First-principles data

trigonal Br2Mg (space group P-3m1)
functional: revPBE+D3
cell volume per atom: 25.9 Å3/atom